Calculated properties

According to r2SCAN + spin-orbit coupling, K2[B(OH)3](C2O4) (Pnma) has a spin splitting of the valence band of 0.00 meV, a valence-band linear Rashba/Dresselhaus spin-splitting coefficient of 0.00 eV Å, a SOC-induced conduction-band spin splitting of 0.00 meV and a spin-splitting coefficient α for conduction electrons of 0.00 eV Å.

According to r2SCAN + spin-orbit coupling, Sr$_{4}$HgF$_{10}$ (No. 87) has a spin splitting of the valence band of 0.00 meV, a valence-band linear Rashba/Dresselhaus spin-splitting coefficient of 0.00 eV Å, a SOC-induced conduction-band spin splitting of 0.00 meV and a spin-splitting coefficient α for conduction electrons of 0.00 eV Å.

According to r2SCAN + spin-orbit coupling, Mg$_{2}$GeSe$_{4}$ (No. 62) has a spin splitting of the valence band of 0.00 meV, a valence-band linear Rashba/Dresselhaus spin-splitting coefficient of 0.00 eV Å, a SOC-induced conduction-band spin splitting of 0.00 meV and a spin-splitting coefficient α for conduction electrons of 0.00 eV Å.

According to r2SCAN + spin-orbit coupling, NH$_{4}$(H$_{2}$O$_{2}$)F (No. 62) has a spin splitting of the valence band of 0.00 meV, a valence-band linear Rashba/Dresselhaus spin-splitting coefficient of 0.00 eV Å, a SOC-induced conduction-band spin splitting of 0.00 meV and a spin-splitting coefficient α for conduction electrons of 0.00 eV Å.

At the r2SCAN + spin-orbit coupling level, Ba$_{3}$Al$_{2}$HfO$_{8}$ (No. 164) shows a spin splitting of the valence band of 0.00 meV, a valence-band linear Rashba/Dresselhaus spin-splitting coefficient of 0.00 eV Å, a spin-orbit split-off energy of the conduction band of 0.16 eV, a SOC-induced conduction-band spin splitting of 0.00 meV and a spin-splitting coefficient α for conduction electrons of 0.00 eV Å.

At the r2SCAN + spin-orbit coupling level, sulfur (No. 20) shows a spin splitting of the valence band of 1 meV and a SOC-induced conduction-band spin splitting of 5 meV.

According to r2SCAN + spin-orbit coupling, CoScCl$_{6}$ (No. 5) has a spin splitting of the valence band of 19 meV and a SOC-induced conduction-band spin splitting of 1 meV.

At the r2SCAN + spin-orbit coupling level, K$_{2}$Y$_{2}$TeS$_{6}$ (No. 12) shows a spin splitting of the valence band of 0.00 meV, a valence-band linear Rashba/Dresselhaus spin-splitting coefficient of 0.00 eV Å, a SOC-induced conduction-band spin splitting of 0.00 meV and a spin-splitting coefficient α for conduction electrons of 0.00 eV Å.

At the r2SCAN + spin-orbit coupling level, K$_{2}$SnTeO$_{6}$ (No. 146) shows a spin splitting of the valence band of 9 meV and a SOC-induced conduction-band spin splitting of 0.00 meV.

At the r2SCAN + spin-orbit coupling level, C$_{15}$H$_{18}$N$_{2}$O$_{5}$ (No. 2) shows a spin splitting of the valence band of 0.00 meV, a valence-band linear Rashba/Dresselhaus spin-splitting coefficient of 0.00 eV Å, a SOC-induced conduction-band spin splitting of 0.00 meV and a spin-splitting coefficient α for conduction electrons of 0.00 eV Å.

According to r2SCAN + spin-orbit coupling, Li$_{2}$MgGeSe$_{4}$ (No. 31) has a spin splitting of the valence band of 0.00 meV, a valence-band linear Rashba/Dresselhaus spin-splitting coefficient of 0.13 eV Å and a SOC-induced conduction-band spin splitting of 0.00 meV.

According to r2SCAN + spin-orbit coupling, calcium monocarboaluminate (Ca$_{4}$Al$_{2}$(CO$_{3}$)(OH)$_{12}$·5H$_{2}$O) has a spin splitting of the valence band of 0.00 meV and a SOC-induced conduction-band spin splitting of 0.00 meV.

According to r2SCAN + spin-orbit coupling, K$_{2}$MgZn$_{2}$Se$_{4}$ (No. 12) has a spin splitting of the valence band of 0.00 meV, a valence-band linear Rashba/Dresselhaus spin-splitting coefficient of 0.00 eV Å, a SOC-induced conduction-band spin splitting of 0.00 meV and a spin-splitting coefficient α for conduction electrons of 0.00 eV Å.

According to r2SCAN + spin-orbit coupling, Cs$_{2}$GeI$_{4}$ (No. 139) has a spin splitting of the valence band of 0.00 meV, a valence-band linear Rashba/Dresselhaus spin-splitting coefficient of 0.00 eV Å, a SOC-induced conduction-band spin splitting of 0.00 meV and a spin-splitting coefficient α for conduction electrons of 0.00 eV Å.

At the r2SCAN + spin-orbit coupling level, Ba$_{3}$In$_{2}$(HPO$_{3}$)$_{6}$ (No. 148) shows a spin splitting of the valence band of 0.00 meV, a valence-band linear Rashba/Dresselhaus spin-splitting coefficient of 0.00 eV Å, a SOC-induced conduction-band spin splitting of 0.00 meV and a spin-splitting coefficient α for conduction electrons of 0.00 eV Å.

At the r2SCAN + spin-orbit coupling level, La3AlTe6 (Cmc21) shows a spin splitting of the valence band of 0.00 meV and a SOC-induced conduction-band spin splitting of 0.00 meV.